Simulation summary

| formula | space group | system | functional | result |
|---|---|---|---|---|
| Ga₄RuY₂Ge₂ | I4/mmm | - | r2SCAN | compression modulus 90 GPa |
| LaZnGa3 | I-4m2 | - | PBEsol | DOS within ~0.2 eV of EF 0.267 states/eV per atom; Voigt–Reuss–Hill shear modulus 29.30 GPa; Young's modulus (Voigt–Reuss–Hill average) 78.29 GPa; C11 125.7 GPa; C12 44.45 GPa; C13 62.03 GPa |
| NbTaO₅ | Pm | (001) in-plane biaxial strain of +2.4% | PBEsol | mean atomic volume 14.2 Å3/atom |
| ZrFeSi2 | Pnma | - | r2SCAN | spectral reflectance R(λ) at 450 nm 51 %; spectral reflectance R(λ) at 550 nm 55 %; spectral reflectance R(λ) at 633 nm 57 %; spectral reflectance R(λ) at 650 nm 57 % |
| A-site-ordered perovskite Ru₄Cu₃LaO₁₂ | - | - | r2SCAN | DOS(EF) 0.36 per eV per atom |
| ordered RbSbSe₁.₅S₀.₅ | P1 | tellurium atom occupying an antimony lattice site (Te_Sb), site at 0.57 0.44 0.99, multiplicity 1, Wyckoff letter a | r2SCAN+rVV10 with HSE06 band edges | (+1/−1) thermodynamic transition level above the valence band edge 0.96 eV; (+1/−1) thermodynamic transition level below the conduction band edge 1.19 eV |
| VO | P4₂/mmc | - | r2SCAN+U | calculated energy band gap 0.28 eV |
| In3VO6 | R3 | - | r2SCAN+U | compression modulus 186 GPa |